compound & space group & case & theory & remark & volume [A^3/atom] \\
\hline
lanthanum yttriate & No. 12 & - & r2SCAN & - & 15.1 \\
Al8Pt2Rh3Ir3 & No. 42 & Fmm2 ordered phase, 71% dissimilar pairs & PET-MAD-S 1.6 (machine-learned potential) & doubtful: it relaxed to a cell whose proportions differ from the given one's by over 8% & 13.7 \\
Sn0.857W0.143S2 & P-3m1 & random alloy & r2SCAN+rVV10 & - & 22.7 \\
Bi4InCa & No. 63 & - & r2SCAN+rVV10 & - & 31.4 \\
GaIn2Au & No. 160 & - & HSE06 & - & 23.6 \\
In2GaAl2Sb5 & R3m & at 0.5 GPa & PBEsol & - & 30.9 \\
BiSb2Te4 & No. 166 & - & LDA & - & 31.3 \\
InCu3Sc4 & No. 166 & - & r2SCAN & - & 18.3 \\
AlZn4Hf5 & No. 123 & - & HSE12s+SOC & - & 18.2 \\
Al3PSb2 & P3m1 & at 1.5 GPa & PBEsol & - & 25.4 \\
V2HfC2 & No. 71 & - & r2SCAN & - & 12.0 \\
ZnAl2SnN4 & I-4 & - & PBEsol & - & 11.8 \\